Simulation summary

At the r2SCAN with HSE06 band edges level, Hg_Ge in monoclinic Ag2HgGeS4 [Pc] shows a (0/−2) defect level above the top of the valence band of 0.92 eV and a (0/−2) defect level below the bottom of the conduction band of 0.62 eV.
At the r2SCAN with HSE06 band edges level, a Pt3W/HfO2 stack (remark: a learned potential made the glass; doubtful) shows a Schottky barrier height for holes of 3.26 eV.
According to r2SCAN with spin–orbit coupling, electrons in CdZn2Se3 [Cc] has a Seebeck coefficient at 600 K and a carrier concentration of 1e+18 cm⁻³ of -314 μV K⁻¹, a Seebeck coefficient at 600 K and a carrier concentration of 1e+19 cm⁻³ of -139 μV K⁻¹ and a Seebeck coefficient at 600 K and a carrier concentration of 1e+20 cm⁻³ of -43 μV K⁻¹.
According to r2SCAN meta-GGA, hexagonal Ba4Sn9Bi3 [P6_3/mmc] has an E_f of -0.51 eV per atom.